Simulation summary

Formula  Space group  Theory  Result
La2Ir4GaAs3  P-4m2  DFT-r2SCAN  electronic density of states at the Fermi level N(EF) 0.57 per eV per atom
Ni2LaGe  Cmcm  DFT-r2SCAN  longest Ge bond length in the first coordination shell 2.463 Å
P-3m1 titanium disulfide (0001) on top of R-3 chromium(III) chloride (0001)  -  r2SCAN+rVV10  work of separation (WoS) 0.273 J/m2; minimum atom–atom distance between film and substrate 3.62 Å; dipole potential step across the interface 0.135 eV
Imma Zn2SnO4(001) [spinel (100)] on Cmm2 V2MoO8(010)  -  r2SCAN+rVV10 with HSE06 band edges  Ev(Zn2SnO4) - Ev(V2MoO8) 0.193 eV; Ec(Zn2SnO4) - Ec(V2MoO8) 1.06 eV